* La0.467Y0.533Ir3B2 in P6/mmm, random alloy: r2SCAN volume per atom 13.6 Å³/atom
* Sc4AsTe3 in Cmmm: r2SCAN density of states at the Fermi energy including spin-orbit interaction 0.54 per eV per atom
* Na2Pb2S3 in C2/m: HSE06 lowest Γ-point phonon frequency excluding acoustic modes (imaginary reported as negative) 24.38 1/cm
* Ca5P3H in P63/mcm: r2SCAN+rVV10 formation energy -1.28 eV atom⁻¹